Simulation summary

r2SCAN+U run on YCrF₅ (space group P2₁/c) finished: energy above hull = 94 meV/atom, density = 3.27 g/cm³
r2SCAN with HSE06 band edges run on Al₃O₃N (space group R3̄m), V_N, growth conditions most conducive to defect formation (remark: further charges may be stable) finished: formation energy with Fermi level at valence band top (charge -3) = 21.52 eV